* YPtGa2 (space group Cmcm, orthorhombic): DFT (r2SCAN) absorption cross section per unit volume of a small sphere in water from 400 to 700 nm 15 μm²/μm³, absorption cross section per unit volume of a small sphere in water from 700 to 1350 nm 5.8 μm²/μm³
* SrLa2MgRh (space group P4/mmm, tetragonal): DFT (r2SCAN) absorption cross section per unit volume of a small sphere in water from 400 to 700 nm 28 μm²/μm³, absorption cross section per unit volume of a small sphere in water from 700 to 1350 nm 6.6 μm²/μm³
* Pt7ZnGe2 (space group I4/mmm, tetragonal): DFT (r2SCAN) absorption cross section per unit volume of a small sphere in water from 400 to 700 nm 14 μm²/μm³, absorption cross section per unit volume of a small sphere in water from 700 to 1350 nm 3.8 μm²/μm³
* In2GaF8 (space group C2/m): DFT (r2SCAN) absorption cross section per unit volume of a small sphere in water from 400 to 700 nm 1.9 μm²/μm³, absorption cross section per unit volume of a small sphere in water from 700 to 1350 nm 43 μm²/μm³
* Ca3MgAl (space group Pm-3m, cubic): DFT (r2SCAN) absorption cross section per unit volume of a small sphere in water from 400 to 700 nm 36 μm²/μm³, absorption cross section per unit volume of a small sphere in water from 700 to 1350 nm 6.4 μm²/μm³
* V2W2Cr (space group C2/m): DFT (r2SCAN) absorption cross section per unit volume of a small sphere in water from 400 to 700 nm 10 μm²/μm³, absorption cross section per unit volume of a small sphere in water from 700 to 1350 nm 4.1 μm²/μm³
* Ca2CuSb2 (space group Cmc21, orthorhombic): r2SCAN+rVV10 absorption cross section per unit volume of a small sphere in water from 400 to 700 nm 7.4 μm²/μm³, absorption cross section per unit volume of a small sphere in water from 700 to 1350 nm 12 μm²/μm³
* MgAg3Au2 (space group R32): DFT (r2SCAN) absorption cross section per unit volume of a small sphere in water from 400 to 700 nm 33 μm²/μm³, absorption cross section per unit volume of a small sphere in water from 700 to 1350 nm 1.8 μm²/μm³
* Sr2Pd3Ag (space group P63/mmc, hexagonal): DFT (r2SCAN) absorption cross section per unit volume of a small sphere in water from 400 to 700 nm 20 μm²/μm³, absorption cross section per unit volume of a small sphere in water from 700 to 1350 nm 6.2 μm²/μm³
* Sc2Ni4Al3 (space group Cmce, orthorhombic): DFT (r2SCAN) absorption cross section per unit volume of a small sphere in water from 400 to 700 nm 19 μm²/μm³, absorption cross section per unit volume of a small sphere in water from 700 to 1350 nm 5.6 μm²/μm³
* ScWTcOs (space group F-43m, cubic): DFT (r2SCAN) absorption cross section per unit volume of a small sphere in water from 400 to 700 nm 5.7 μm²/μm³, absorption cross section per unit volume of a small sphere in water from 700 to 1350 nm 2.9 μm²/μm³
* Sr2NiAgAs2 (space group P-6m2): DFT (r2SCAN) absorption cross section per unit volume of a small sphere in water from 400 to 700 nm 13 μm²/μm³, absorption cross section per unit volume of a small sphere in water from 700 to 1350 nm 11 μm²/μm³
* Mg5Zr3 (space group P4/mmm, tetragonal): DFT (r2SCAN) absorption cross section per unit volume of a small sphere in water from 400 to 700 nm 11 μm²/μm³, absorption cross section per unit volume of a small sphere in water from 700 to 1350 nm 2.2 μm²/μm³
* Zr2Te3 (space group C2/c, monoclinic): r2SCAN+rVV10 absorption cross section per unit volume of a small sphere in water from 400 to 700 nm 16 μm²/μm³, absorption cross section per unit volume of a small sphere in water from 700 to 1350 nm 11 μm²/μm³
* Zr2Co2Ga (space group Immm, orthorhombic): DFT (r2SCAN) absorption cross section per unit volume of a small sphere in water from 400 to 700 nm 14 μm²/μm³, absorption cross section per unit volume of a small sphere in water from 700 to 1350 nm 4.6 μm²/μm³
* BaYCo4P4 (space group P4/mmm, tetragonal): DFT (r2SCAN) absorption cross section per unit volume of a small sphere in water from 400 to 700 nm 21 μm²/μm³, absorption cross section per unit volume of a small sphere in water from 700 to 1350 nm 8.1 μm²/μm³
* YB2C2 (space group I4/mcm): DFT (r2SCAN) absorption cross section per unit volume of a small sphere in water from 400 to 700 nm 19 μm²/μm³, absorption cross section per unit volume of a small sphere in water from 700 to 1350 nm 22 μm²/μm³
* NpMn2 (space group Fd-3m, cubic): DFT (r2SCAN) absorption cross section per unit volume of a small sphere in water from 400 to 700 nm 13 μm²/μm³, absorption cross section per unit volume of a small sphere in water from 700 to 1350 nm 2.6 μm²/μm³
* Nb4InC2Se (space group P-6m2, hexagonal): DFT (r2SCAN) absorption cross section per unit volume of a small sphere in water from 400 to 700 nm 14 μm²/μm³, absorption cross section per unit volume of a small sphere in water from 700 to 1350 nm 5.8 μm²/μm³
* Nb4InAlC2 (space group P-6m2, hexagonal): DFT (r2SCAN) absorption cross section per unit volume of a small sphere in water from 400 to 700 nm 11 μm²/μm³, absorption cross section per unit volume of a small sphere in water from 700 to 1350 nm 5.8 μm²/μm³
* Ti4AsN2 (space group Cmcm, orthorhombic): DFT (r2SCAN) absorption cross section per unit volume of a small sphere in water from 400 to 700 nm 18 μm²/μm³, absorption cross section per unit volume of a small sphere in water from 700 to 1350 nm 4.6 μm²/μm³
* Zr2Pt4AlSi3 (space group P-4m2, tetragonal): DFT (r2SCAN) absorption cross section per unit volume of a small sphere in water from 400 to 700 nm 13 μm²/μm³, absorption cross section per unit volume of a small sphere in water from 700 to 1350 nm 4.9 μm²/μm³
* Ca3NiZn (space group C2/m, monoclinic): DFT (r2SCAN) absorption cross section per unit volume of a small sphere in water from 400 to 700 nm 32 μm²/μm³, absorption cross section per unit volume of a small sphere in water from 700 to 1350 nm 5.5 μm²/μm³
* Ba3Rh4Ge4 (space group I-43m, cubic): DFT (r2SCAN) absorption cross section per unit volume of a small sphere in water from 400 to 700 nm 19 μm²/μm³, absorption cross section per unit volume of a small sphere in water from 700 to 1350 nm 7.9 μm²/μm³